With RPA, on RPBE's structures, we obtain for the (100) facet of B20 RhSi (P213, No. 198) (sites: 1) an adsorption energy of H in the RPA of 0.12 eV.